crystal	symmetry	case	functional	result
LaGaSe2	Pm, no. 6	temperature: 300 K	r2SCAN+rVV10	50% quantile of the κL-weighted phonon frequency distribution for a 100 nm grain size 61 1/cm; 90% quantile of the κL-weighted phonon frequency distribution for a 100 nm grain size 122 1/cm
Sr2Pd6InP	Pmmn	-	r2SCAN	Sr-site Vzz 0.29 ×10²¹ V/m²; quadrupole asymmetry parameter for strontium 0.69; magnitude of CQ(Sr) 2.14 MHz; highest-frequency Sr NQR line 0.343 MHz; In-site Vzz -25.0 ×10²¹ V/m²; quadrupole asymmetry parameter for indium 0.01